DFT results

r2SCAN+rVV10 predicts that Pt(HF₂)F₄ (C2/m) has a largest sphere-integrated spin magnetic moment of 0.36 μ_B. r²SCAN predicts that Ra₂MnZn₂As₂O₂ (I4/mmm) has a largest sphere-integrated spin magnetic moment of 4.03 μ_B. r²SCAN gives Y₂Fe₂Si₂C (C2/m) a largest sphere-integrated spin magnetic moment of 1.48 μ_B. r²SCAN gives Mn2CrSe4 (P-1) a largest sphere-integrated spin magnetic moment of 3.99 μ_B. r²SCAN gives SnTcF₆ (R-3) a largest sphere-integrated spin magnetic moment of 1.74 μ_B. r2SCAN+rVV10 gives LiCrP₂S₆ (C2/c) a largest sphere-integrated spin magnetic moment of 2.76 μ_B. r2SCAN+U predicts that Li₂MnV(PO₄)₂F₂ (P-1) has a largest sphere-integrated spin magnetic moment of 3.39 μ_B. r²SCAN predicts that MgZn2-type YbOs₂ has a largest sphere-integrated spin magnetic moment of 0.37 μ_B. r²SCAN gives Sc₆NbAl₅ (Immm) a largest sphere-integrated spin magnetic moment of 0.77 μ_B. r²SCAN predicts that Cd₂PaPuO₈ (Cmmm) has a largest sphere-integrated spin magnetic moment of 1.11 μ_B. r²SCAN predicts that SrLaZnRuO₆ (Pc) has a largest sphere-integrated spin magnetic moment of 1.55 μ_B and a stabilization energy of the best altermagnetic state over the best competing magnetic state of -2.4 meV per magnetic atom. r²SCAN gives Pt₂MnAl (I4/mmm) a largest sphere-integrated spin magnetic moment of 4.02 μ_B. r²SCAN predicts that Ti6VBi (Amm2) has a largest sphere-integrated spin magnetic moment of 1.96 μ_B. r²SCAN gives La2WCrC3 (Cm) a largest sphere-integrated spin magnetic moment of 1.62 μ_B. r²SCAN predicts that LiFeN (Pnma) has a largest sphere-integrated spin magnetic moment of 2.73 μ_B and a stabilization energy of the best altermagnetic state over the best competing magnetic state of -223 meV per magnetic atom. r²SCAN gives FeAuZn (P4/nmm) a largest sphere-integrated spin magnetic moment of 2.83 μ_B. r²SCAN predicts that Mn₂GeC (P6₃/mmc) has a largest sphere-integrated spin magnetic moment of 2.10 μ_B and a stabilization energy of the best altermagnetic state over the best competing magnetic state of -75 meV per magnetic atom. r²SCAN gives CeOs₄B₄ (P4₂/n) a largest sphere-integrated spin magnetic moment of 0.48 μ_B. r²SCAN predicts that CmBS3 (Pna21) has a largest sphere-integrated spin magnetic moment of 6.75 μ_B, an avg. spin splitting (VBM − 1 eV to VBM) of 0.016 eV, a splitting between spin-up and spin-down bands averaged over the bottom 1 eV of empty states of 0.009 eV and a stabilization energy of the best altermagnetic state over the best competing magnetic state of 0.1 meV per magnetic atom. r2SCAN+rVV10 predicts that NaGdTe₄ (P4/nbm) has a largest sphere-integrated spin magnetic moment of 7.07 μ_B. r²SCAN gives TiZn (Pmma) a largest sphere-integrated spin magnetic moment of 0.92 μ_B. r²SCAN predicts that Cs₂Os₂OF₁₀ (P2/c) has a largest sphere-integrated spin magnetic moment of 1.18 μ_B and a stabilization energy of the best altermagnetic state over the best competing magnetic state of -0.2 meV per magnetic atom. r²SCAN gives Mg₂MnPd₈ (C2/m) a largest sphere-integrated spin magnetic moment of 4.21 μ_B. r2SCAN+U gives Ba₂SrNpO₆ (P2₁/c) a largest sphere-integrated spin magnetic moment of 1.06 μ_B and a stabilization energy of the best altermagnetic state over the best competing magnetic state of -0.5 meV per magnetic atom.